Within r2SCAN+U, BiCoO₅P [#14] is found to have a field gradient Vzz (Bi) of -65.9 ×10²¹ V/m², a field gradient's asymmetry (Bi) of 0.48, a quadrupole coupling size (Bi) of 673 MHz, a highest NQR line (Bi) of 110 MHz, a field gradient Vzz (Co) of 9.49 ×10²¹ V/m² and a field gradient's asymmetry (Co) of 0.39.

Within r2SCAN+rVV10, Ca₂Al(OH)₆I·2H₂O [#1] is found to have a field gradient Vzz (Al) of 0.184 ×10²¹ V/m², a field gradient's asymmetry (Al) of 0.20, a quadrupole coupling size (Al) of 0.651 MHz, a highest NQR line (Al) of 0.194 MHz, a field gradient Vzz (I) of 6.32 ×10²¹ V/m² and a field gradient's asymmetry (I) of 0.31.

NaNdP2S6 [P-1] was studied in r2SCAN, where its field gradient Vzz (Na) equals 0.73 ×10²¹ V/m², its field gradient's asymmetry (Na) equals 0.94, its quadrupole coupling size (Na) equals 1.84 MHz and its highest NQR line (Na) equals 1.05 MHz.

Cu₄Mg₂Sr₃ [#12] was studied in r2SCAN, where its field gradient Vzz (Mg) equals 2.07 ×10²¹ V/m², its field gradient's asymmetry (Mg) equals 0.23, its quadrupole coupling size (Mg) equals 9.98 MHz and its highest NQR line (Mg) equals 2.96 MHz.

Li3SrOsN3 [R-3] was studied in r2SCAN, where its field gradient Vzz (Li) equals -0.10 ×10²¹ V/m², its field gradient's asymmetry (Li) equals 0.93, its quadrupole coupling size (Li) equals 0.097 MHz, its highest NQR line (Li) equals 0.055 MHz, its field gradient Vzz (Sr) equals -6.96 ×10²¹ V/m² and its field gradient's asymmetry (Sr) equals 0.04.

Within r2SCAN+rVV10, AlCsP₂TeS₆ [#5] is found to have a field gradient Vzz (Cs) of -5.87 ×10²¹ V/m², a field gradient's asymmetry (Cs) of 0.62, a quadrupole coupling size (Cs) of 0.487 MHz, a highest NQR line (Cs) of 0.100 MHz, a field gradient Vzz (Al) of -0.62 ×10²¹ V/m² and a field gradient's asymmetry (Al) of 0.48.

PuFeAl [C2/m] was studied in r2SCAN, where its field gradient Vzz (Fe) equals 9.32 ×10²¹ V/m², its field gradient's asymmetry (Fe) equals 0.40, its field gradient Vzz (Al) equals 1.93 ×10²¹ V/m², its field gradient's asymmetry (Al) equals 0.65, its quadrupole coupling size (Al) equals 6.83 MHz and its highest NQR line (Al) equals 1.91 MHz.

PuSr₂Cl₈ [#12] was studied in r2SCAN+U, where its field gradient Vzz (Sr) equals -3.01 ×10²¹ V/m², its field gradient's asymmetry (Sr) equals 0.99, its quadrupole coupling size (Sr) equals 22.2 MHz and its highest NQR line (Sr) equals 3.38 MHz.